Computed values

At the AM05 level, Mg$_{2}$Ge (P4/nmm) (remark: doubtful: it includes the strain energy of another functional's geometry) shows an energy relative to the Fm-3m structure of 54.23 meV/atom.